Crystal; Space group; Case; Theory; Remark; Result
LaYMn2Os2P4; C222, no. 21; -; DFT (r2SCAN); -; "density 8.765 g/cm³; mean distance to the nearest neighbour 2.458 Å; lattice constant a 5.682 Å; lattice constant b 9.870 Å; lattice constant c 5.689 Å; mean distance from the Os site to its 4 nearest neighbours 2.288 Å"
MoP5O15; P2_1/m, no. 11; -; r2SCAN+U+rVV10; -; "hole density of states mass 7.2 m_e; effective density of valence states at 300 K 4.8e+20 per cm³; distance to the next valence band of its spin 0.19 eV; distance to the valence top of the other spin 0.00 eV"
AsS2; P2_1, no. 4; P_S, 2a site, fractional coordinates 0.4, 0.82, 0.25, growth limit where the defect forms most readily; r2SCAN+rVV10 with HSE06 band edges; further charges may be stable; "formation energy with Fermi level at valence band top (charge +1) 1.26 eV; formation energy with Fermi level at valence band top (charge 0) 1.96 eV; formation energy with Fermi level at valence band top (charge -1) 2.65 eV"
RbAu2F8; P-1, no. 2; -; DFT (r2SCAN); -; site moments (Au) 0.19 μB
V3W3Mo; P-1; -; DFT (r2SCAN); -; "states at the Fermi level per eV per atom of its element (V 3d) 0.78; states at the Fermi level per eV per atom of its element (W 5d) 0.30; states at the Fermi level per eV per atom of its element (Mo 4d) 0.31"
BaTaSe3; P6_3/mmc, no. 194; -; r2SCAN with spin–orbit coupling; The undoped crystal's own electrons and holes change the coefficient by 10 μV/K or more up to 10²¹ per cm³ at 300 K, up to 10²¹ at 600 K and up to 10²¹ at 900 K, and the second set's often at heavier doping and lower temperature too. Those values, of which some even have their sign reversed, hang on the overlap, and on giving electrons and holes the same relaxation time. r2SCAN can close a real gap; "undoped conductivity over relaxation time (300 K) 98 ×10¹⁸ per Ω m s; undoped conductivity over relaxation time (600 K) 95 ×10¹⁸ per Ω m s; undoped conductivity over relaxation time (900 K) 93 ×10¹⁸ per Ω m s"
bismuth disulfide; C2/m, no. 12; -; optB86b-vdW; -; "density 6.34 g/cm³; energy above competing phases 5 meV/atom"
Cu3PS4; Pmn21; on the r2SCAN structure; DD-r2SCANH with spin-orbit coupling; -; calculated least direct gap 2.26 eV
Ca2MgPd2; Immm; -; DFT (r2SCAN); -; phonon energy below which half of the resistivity at 77 K lies 11 meV
MoNi2; C2/c; -; MACE-MPA-0 (machine-learned potential); -; bulk modulus 238 GPa
Ba2Cd2Sb3; C2/m, no. 12; -; r2SCAN+rVV10; -; "energy above hull 0.0 meV/atom; cohesive energy 3.08 eV/atom; density 6.07 g/cm³; formation energy with spin-orbit coupling -0.869 eV/atom"
Cu2AuTaTe4; P-42m, no. 111; H_i; the study of a defect (r2SCAN+rVV10, against HSE06's band edges); -; defect's formation energy in mid-gap, under the growth that favours it 1.72 eV
tetragonal Ni2B(101)/orthorhombic CuTe(001) junction; -; -; r2SCAN+rVV10; -; "work of separation 1.31 J/m²; shortest distance across 2.46 Å; contact potential 0.29 eV"
Mn2Co21B6; Fm-3m, no. 225; (001) biaxial strain, ε = +0.75%; PET-OMat-S (machine-learned potential); -; "energy relative to the unstrained cell 1.276 meV/atom; mean in-plane stress, positive in tension 2.753 GPa"
SbRhF6; R-3; -; DFT (PBEsol); -; formation energy -1.89 eV per atom
melilite-type Eu2MnSi2O7; -; temp. 300 K; r2SCAN+U; -; "lattice thermal conductivity (a) 1.1 W/(m K); lattice thermal conductivity (b) 1.1 W/(m K); lattice thermal conductivity (c) 0.89 W/(m K)"
Sr3ZnPtO6; R-3c; N on O's site, in the growth that favours it most; r2SCAN with HSE06 band edges; -; formation energy with Fermi level in mid gap 3.22 eV
Ti2IrIn; P4/mmm; -; DFT (r2SCAN); -; states at the Fermi level 0.83 per eV per atom
mercuric selenide; Pnma, no. 62; -; r2SCAN+D3(BJ); -; lowest optical phonon at the zone centre (negative if imaginary) 13.92 cm⁻¹
AgGaCl3Br; P1, no. 1; -1% [100] uniaxial strain; PET-OMAD-S (machine-learned potential); -; lowest optical phonon at the zone centre (negative if imaginary) 31.19 cm⁻¹
MgCo4Sn6; I-42m, no. 121; -; DFT (r2SCAN); metallic, and in good metals electrons carry most of the heat; "bulk over shear modulus 1.84; longitudinal sound speed 4.90 km/s; transverse sound speed 2.75 km/s; mean sound speed 3.06 km/s; Debye temperature 345 K; minimum lattice thermal conductivity 0.83 W/(m K)"
vanadyl molybdate; P4/n, no. 85; temp. 300 K; r2SCAN+U+rVV10; -; "median free path (heat carriers) 26 nm; median speed (heat carriers) 2.8 km/s; median lifetime (heat carriers) 9.2 ps"
K2AgPu3O12; R-3m, no. 166; -; r2SCAN+U; -; "electrons per atom (filled shells, K 3p) 6.0; band centre from the valence band top (filled shells, K 3p) -11.74 eV; electrons per atom (filled shells, Ag 4d) 9.9; band centre from the valence band top (filled shells, Ag 4d) -1.35 eV; electrons per atom (filled shells, Pu 6d) 1.6; band centre from the valence band top (filled shells, Pu 6d) -3.59 eV"
Hf4VIr3; I4/mmm, no. 139; -; DFT (r2SCAN); -; "sizes of spin moments (with spin-orbit coupling, V) 1.24 μB; net spin moment (with spin-orbit coupling) 0.79 μB per formula unit"
BaZn3Si; I4mm, no. 107; -; DFT (PBEsol); -; "lowest optical phonon at the zone centre (negative if imaginary) 86.50 cm⁻¹; resistivity from phonons at 300 K (in the basal plane) 23.95 μΩ cm; resistivity from phonons at 300 K (along c) 25.76 μΩ cm; electron-phonon coupling constant λ 0.516; electrons' mean free path at 300 K 6.308 nm"
rhombohedral AgScO2(0001)/trigonal MgI2(0001) heterojunction; -; -; r2SCAN+rVV10 with HSE06 band edges; -; "valence offset (film less substrate) 2.77 eV; conduction offset (film less substrate) 2.15 eV"
indium(III) phosphide; -; interstitial platinum diffusion, q=0; DFT (r2SCAN); -; migration barrier (in all three dimensions) 0.88 eV
Ba3AgTl2; Cmmm, no. 65; -; DFT (r2SCAN); -; "mean Bader basin volume (Ba) 30.9 Å³; mean Bader basin volume (Ag) 39.8 Å³; mean Bader basin volume (Tl) 44.3 Å³"
Sr2PO3N; Pnma, no. 62; C_N; r2SCAN with HSE06 band edges; -; "zero phonon line (electron capture at charge 0) 2.97 eV; relaxation energy (electron capture at charge 0) 1.02 eV; mean phonon energy (electron capture at charge 0) 71 meV; lower bound on the Huang Rhys factor (electron capture at charge 0) 14.3; emission peak if radiative (electron capture at charge 0) 1.95 eV"
NaCdPuCl6; P-31c, no. 163; -; r2SCAN+U; -; "sizes of spin moments (with spin-orbit coupling, Pu) 4.57 μB; net spin moment (with spin-orbit coupling) 4.86 μB per formula unit"
ScMn6Sn4Ge2; P6/mmm; -; DFT (r2SCAN); -; "electrons per atom (filled shells, Sc 3d) 1.9; band centre from the Fermi level (filled shells, Sc 3d) -1.98 eV; electrons per atom (filled shells, Mn 3d) 5.8; band centre from the Fermi level (filled shells, Mn 3d) -2.71 eV; electrons per atom (filled shells, Sn 5s) 1.5; band centre from the Fermi level (filled shells, Sn 5s) -7.63 eV"
Mg2BCO5NH2; Ama2, no. 40; -; a learned potential, on a structure that the potential relaxed and DFT didn't; -; "volume by a learned potential, on a structure that it relaxed and DFT didn't 13.04 Å³ per atom; formation energy by a learned potential, on a structure that it relaxed and DFT didn't -1.983 eV per atom; energy above rivals by a learned potential, on a structure that it relaxed and DFT didn't 80 meV per atom"